crystal, symmetry, system, functional, median speed (heat carriers along the worst direction) [km/s], median lifetime (heat carriers along the worst direction) [ps]
CsNbO3, P21/c, at 300 K, r2SCAN, 0.86, 5.8